We ran r²SCAN+rVV10 shifted to the HSE06 gap on C4H14N2O6P2Zn2 in P21/c and found that its direct-transition absorption onset at α = 1 × 10⁴ cm⁻¹ is 7.35 eV, its calculated energy difference ΔE (absorption onset minus band gap) is 0.28 eV, its direct-transition absorption onset at α = 10 × 10⁴ cm⁻¹ is 7.72 eV, its direct absorption coefficient at 589 nm is 0.00 per μm and its η_max of an ideal 0.5 μm thick solar cell (direct transitions only) is 0.0 %.
When Ca2ZnSn3 in P63/mmc is calculated with r2SCAN, the partial DOS of Ca 3d states at E_F per eV and Ca atom is 0.12, the partial DOS of Zn 3d states at E_F per eV and Zn atom is 0.001, the partial DOS of Sn 5s states at E_F per eV and Sn atom is 0.017 and the partial DOS of Sn 5p states at E_F per eV and Sn atom is 0.052.
We ran r2SCAN on RbBa2AcF8 in I-4m2 and found that its average net Bader charge per Rb atom is 0.90 e, its average net Bader charge per Ba atom is 1.72 e, its average net Bader charge per Ac atom is 2.48 e and its average net Bader charge per F atom is -0.85 e.
When AgMo6Te6 in C2/m is calculated with r²SCAN+rVV10, the Fermi-level density of states g(E_F) in the presence of SOC is 0.29 per eV per atom.